Calculated properties

Calculations on YInCO [P63mc] with HSE yield a cell volume V of 124.3 Å³ and a number of formula units Z of 2.